Computed values

[r²SCAN+D4] WMo₂Se₆ [P3m1]: volume of the conventional unit cell (9 atoms) = 187.4 Å³
[r²SCAN] Ca₃Y₂Sb₄ [P4₁]: volume of the conventional unit cell (36 atoms) = 1081 Å³
[r²SCAN] Sr₁₆Y₇AlTa₈O₄₈ [I4/m]: volume of the conventional unit cell (160 atoms) = 2218 Å³
[r²SCAN+U+rVV10] KCrO₂ [R3̄m]: volume of the conventional unit cell (hexagonal axes, Z = 3) = 142.3 Å³
[GGA-PBEsol] SrPbCr2O8 [I-4m2]: volume of the conventional unit cell (Z = 2) = 368.7 Å³
[GGA-PBEsol] Ba₂AuIn₃ [Cm]: volume of the conventional unit cell (12 atoms) = 355.6 Å³
[r²SCAN] CuZn2GaSe4 [Pmn21]: volume of the conventional unit cell (16 atoms) = 356.6 Å³
[r²SCAN+rVV10] ZnPdF₆ [R3̄]: volume of the conventional unit cell (hexagonal axes) = 280.3 Å³, number of atoms in the cell = 24
[r²SCAN] AgCu₅Sn₆ [P3̄m1]: volume of the conventional unit cell (Z = 1) = 232.5 Å³, volume per atom = 19.37 Å³
[LDA] Ga₈Te₃Se₃S₂ [Pm]: volume of the conventional unit cell = 397.6 Å³, number of formula units Z = 1
[r²SCAN] La₃Pt₂Ga₉ [Immm]: volume of the conventional unit cell (Z = 2) = 557.2 Å³, volume per atom = 19.90 Å³
[GGA-PBEsol] Sc₇Zr₁₁HgB₃₄Bi [P3m1]: volume of the conventional unit cell (54 atoms) = 579.4 Å³, volume per atom = 10.73 Å³
[r²SCAN+rVV10] BeP₂O₅F₂ [Pbcm]: volume of the conventional unit cell = 578.8 Å³, number of formula units Z = 4
[r²SCAN] Zr₄Co₇Sn₄ [P4̄3m]: volume of the conventional unit cell (Z = 1) = 241.6 Å³
[HSE] Cs2CdBr [Cmcm]: volume of the conventional unit cell (16 atoms) = 876.5 Å³
[r²SCAN-L] scheelite-type CaMoO4 [I41/a]: volume of the conventional unit cell = 311.1 Å³, number of formula units Z = 4
[r²SCAN] Au₄Bi₃Sb [I4/mmm]: volume of the conventional unit cell (16 atoms) = 398.5 Å³, volume per atom = 24.91 Å³
[LDA] CsIO₃ [R3m]: volume of the conventional unit cell (hexagonal axes, 15 atoms) = 262.5 Å³
[GGA-PBE] Mo10Ge3Si3 [Fmm2]: volume of the conventional unit cell = 946.5 Å³, number of formula units Z = 4
[r²SCAN] NaYTl₂Cl₆ [R3̄]: volume of the conventional unit cell (hexagonal axes, Z = 3) = 876.6 Å³
[MACE-MPA-0 (machine-learned potential)] Ir₂Ni₂GeSi [P6̄m2]: volume of the conventional unit cell = 75.91 Å³, number of formula units Z = 1, volume per atom = 12.65 Å³
[rigid-ion Morse (force field)] Sr2ZrTiO6 [P4/mmm]: volume of the conventional unit cell (10 atoms) = 133.1 Å³
[GFN1-xTB (tight binding)] W₂MoReS₈ [Pmm2] (remark: doubtful: it relaxed to a cell whose proportions differ from the given one's by over 8%): volume of the conventional unit cell = 206.9 Å³, number of formula units Z = 1, volume per atom = 17.24 Å³
[HSEsol] LaAc₃Si₃ [R3c]: volume of the conventional unit cell (hexagonal axes) = 1299 Å³, number of atoms in the cell = 42
[rVV10] skutterudite CoSb₃: volume of the conventional unit cell (32 atoms) = 784.0 Å³
[GGA-PBEsol] Al2NP [P3m1]: volume of the conventional unit cell = 59.77 Å³, number of atoms in the cell = 4, volume per atom = 14.94 Å³
[SevenNet-0 (machine-learned potential)] SrCaNb₂O₆ [P4/mmm]: volume of the conventional unit cell = 134.7 Å³, number of atoms in the cell = 10
[LDA] LaWN3 [Pmc21]: volume of the conventional unit cell = 124.9 Å³, number of atoms in the cell = 10
[r²SCAN+D4] InSb₂O₄Br [P4/mmm]: volume of the conventional unit cell = 124.7 Å³, number of formula units Z = 1, volume per atom = 15.59 Å³
[r²SCAN] Zn₂PbSe₄ [I4̄]: volume of the conventional unit cell = 369.9 Å³, number of formula units Z = 2, volume per atom = 26.42 Å³
[LDA] ScCo₄Au [F4̄3m]: volume of the conventional unit cell (Z = 4) = 296.6 Å³, volume per atom = 12.36 Å³
[LAK] MgHfPd₂ [Fm3̄m]: volume of the conventional unit cell = 282.9 Å³, number of formula units Z = 4